With r²SCAN, we obtain for Ca2Ga3MnPt4 (space group P-4m2, #115) a convex hull distance ΔE_hull of 9 meV atom⁻¹, an E_coh per atom of 4.78 eV atom⁻¹, a D(EF) of 0.34 per eV per atom, a bare Sommerfeld coefficient of 8.0 mJ/(mol K²), a theoretical density of 10.03 g/cc and a DFT+SOC formation energy of -0.894 eV atom⁻¹. With r²SCAN, we obtain for FeNi6V2 (space group C2/m, #12) a convex hull distance ΔE_hull of 94 meV atom⁻¹, an E_coh per atom of 4.77 eV atom⁻¹, a D(EF) of 0.80 per eV per atom, a bare Sommerfeld coefficient of 17.01 mJ/(mol K²) and a theoretical density of 8.51 g/cc. With r²SCAN+U+rVV10, we obtain for Br2CoO (space group Immm, #71) a convex hull distance ΔE_hull of 350 meV atom⁻¹, a D(EF) of 0.56 per eV per atom, a bare Sommerfeld coefficient of 5.28 mJ/(mol K²) and a theoretical density of 4.79 g/cc. With r²SCAN, we obtain for ScAg2In4 (space group P4/mmm) a convex hull distance ΔE_hull of 21 meV atom⁻¹, an E_coh per atom of 3.00 eV atom⁻¹, a D(EF) of 0.34 per eV per atom, a bare Sommerfeld coefficient of 5.67 mJ/(mol K²) and a theoretical density of 7.74 g/cc. With r²SCAN, we obtain for CuZn7 (space group P-6m2, #187) a convex hull distance ΔE_hull of 2 meV atom⁻¹, an E_coh per atom of 1.82 eV atom⁻¹, a D(EF) of 0.16 per eV per atom, a bare Sommerfeld coefficient of 2.96 mJ/(mol K²) and a theoretical density of 7.98 g/cc. With r²SCAN, we obtain for Ba4Ge3In (space group Pmm2, #25) a convex hull distance ΔE_hull of 18 meV atom⁻¹, an E_coh per atom of 3.45 eV atom⁻¹, a D(EF) of 0.35 per eV per atom, a bare Sommerfeld coefficient of 6.64 mJ/(mol K²) and a theoretical density of 5.19 g/cc. With r²SCAN, we obtain for WPt5 (space group Cmmm) a convex hull distance ΔE_hull of 47 meV atom⁻¹, an E_coh per atom of 6.27 eV atom⁻¹, a D(EF) of 0.83 per eV per atom, a bare Sommerfeld coefficient of 11.70 mJ/(mol K²), a theoretical density of 20.94 g/cc and a DFT+SOC formation energy of -0.185 eV atom⁻¹. With r²SCAN, we obtain for As6MnNi (space group C2/m, #12) a convex hull distance ΔE_hull of 30 meV atom⁻¹, an E_coh per atom of 3.32 eV atom⁻¹, a D(EF) of 0.42 per eV per atom, a bare Sommerfeld coefficient of 8.00 mJ/(mol K²) and a theoretical density of 6.27 g/cc. With r²SCAN, we obtain for NbZnGa (space group P4/nmm) a convex hull distance ΔE_hull of 89 meV atom⁻¹, an E_coh per atom of 3.84 eV atom⁻¹, a D(EF) of 0.17 per eV per atom, a bare Sommerfeld coefficient of 1.17 mJ/(mol K²) and a theoretical density of 8.13 g/cc. Calculations on Mg5Rh6Si (space group Cmmm) with r²SCAN yield a convex hull distance ΔE_hull of 0.0 meV atom⁻¹, an E_coh per atom of 4.45 eV atom⁻¹, a D(EF) of 0.35 per eV per atom, a bare Sommerfeld coefficient of 9.8 mJ/(mol K²) and a theoretical density of 7.47 g/cc. With r²SCAN, we obtain for Ac2Ni2In (space group Cmmm) a convex hull distance ΔE_hull of 6 meV atom⁻¹, an E_coh per atom of 4.12 eV atom⁻¹, a D(EF) of 0.66 per eV per atom, a bare Sommerfeld coefficient of 7.75 mJ/(mol K²), a theoretical density of 8.90 g/cc and a DFT+SOC formation energy of -0.379 eV atom⁻¹. With r²SCAN, we obtain for FeNbZr (space group Amm2, #38) a convex hull distance ΔE_hull of 89 meV atom⁻¹, an E_coh per atom of 5.61 eV atom⁻¹, a D(EF) of 0.84 per eV per atom, a bare Sommerfeld coefficient of 5.91 mJ/(mol K²) and a theoretical density of 7.57 g/cc. With r²SCAN+rVV10, we obtain for In2Ta3Se6 (space group P-6m2) a convex hull distance ΔE_hull of 17 meV atom⁻¹, an E_coh per atom of 5.01 eV atom⁻¹, a D(EF) of 0.29 per eV per atom, a bare Sommerfeld coefficient of 7.5 mJ/(mol K²), a theoretical density of 8.35 g/cc and a DFT+SOC formation energy of -0.779 eV atom⁻¹. With r²SCAN, we obtain for Ga2La8Ni (space group C2/m, #12) a convex hull distance ΔE_hull of 24 meV atom⁻¹, an E_coh per atom of 4.11 eV atom⁻¹, a D(EF) of 0.81 per eV per atom, a bare Sommerfeld coefficient of 20.9 mJ/(mol K²) and a theoretical density of 6.65 g/cc. With r²SCAN, we obtain for PrMg2Cu9 (space group P63/mmc) a convex hull distance ΔE_hull of 0.0 meV atom⁻¹, a D(EF) of 0.37 per eV per atom, a bare Sommerfeld coefficient of 10.6 mJ/(mol K²) and a theoretical density of 7.21 g/cc. With r²SCAN, we obtain for Ba6NZn2 (space group P2_1/c, #14) a convex hull distance ΔE_hull of 25 meV atom⁻¹, an E_coh per atom of 2.49 eV atom⁻¹, a D(EF) of 0.40 per eV per atom, a bare Sommerfeld coefficient of 8.55 mJ/(mol K²) and a theoretical density of 4.42 g/cc. With r²SCAN, we obtain for Hf3Rh2Si3 (space group Cmcm, #63) a convex hull distance ΔE_hull of 14 meV atom⁻¹, an E_coh per atom of 6.54 eV atom⁻¹, a D(EF) of 0.55 per eV per atom, a bare Sommerfeld coefficient of 10.32 mJ/(mol K²), a theoretical density of 10.63 g/cc and a DFT+SOC formation energy of -1.041 eV atom⁻¹. Calculations on AlFe2GaMn2W2 (space group P-4m2, #115) with r²SCAN yield a convex hull distance ΔE_hull of 129 meV atom⁻¹, an E_coh per atom of 4.80 eV atom⁻¹, a D(EF) of 0.29 per eV per atom, a bare Sommerfeld coefficient of 5.44 mJ/(mol K²), a theoretical density of 10.76 g/cc and a DFT+SOC formation energy of -0.019 eV atom⁻¹. Calculations on MnTaZr (space group Imma, #74) with r²SCAN yield a convex hull distance ΔE_hull of 41 meV atom⁻¹, an E_coh per atom of 5.67 eV atom⁻¹, a D(EF) of 0.55 per eV per atom, a bare Sommerfeld coefficient of 3.90 mJ/(mol K²), a theoretical density of 9.98 g/cc and a DFT+SOC formation energy of -0.052 eV atom⁻¹. Calculations on SmCo2B2 (space group I4/mmm) with r²SCAN yield a convex hull distance ΔE_hull of 0.0 meV atom⁻¹, a D(EF) of 0.33 per eV per atom, a bare Sommerfeld coefficient of 3.90 mJ/(mol K²) and a theoretical density of 7.85 g/cc. Calculations on Cs2ScTe3 (space group Cmcm) with r²SCAN+rVV10 yield a convex hull distance ΔE_hull of 44 meV atom⁻¹, an E_coh per atom of 3.53 eV atom⁻¹, a D(EF) of 0.09 per eV per atom, a bare Sommerfeld coefficient of 1.32 mJ/(mol K²), a theoretical density of 4.48 g/cc and a DFT+SOC formation energy of -1.309 eV atom⁻¹. Calculations on SrLa2InO (space group P4/mmm) with r²SCAN+rVV10 yield a convex hull distance ΔE_hull of 20 meV atom⁻¹, an E_coh per atom of 4.74 eV atom⁻¹, a D(EF) of 0.42 per eV per atom, a bare Sommerfeld coefficient of 5.00 mJ/(mol K²) and a theoretical density of 6.25 g/cc. With r²SCAN, we obtain for Hf6Rh5Ru (space group Cmmm, #65) a convex hull distance ΔE_hull of 66 meV atom⁻¹, an E_coh per atom of 6.84 eV atom⁻¹, a D(EF) of 0.83 per eV per atom, a bare Sommerfeld coefficient of 23.4 mJ/(mol K²), a theoretical density of 13.61 g/cc and a DFT+SOC formation energy of -0.873 eV atom⁻¹. Calculations on BaCuLaSi3 (space group Fmmm, #69) with r²SCAN yield a convex hull distance ΔE_hull of 54 meV atom⁻¹, an E_coh per atom of 4.58 eV atom⁻¹, a D(EF) of 0.43 per eV per atom, a bare Sommerfeld coefficient of 6.12 mJ/(mol K²) and a theoretical density of 5.04 g/cc.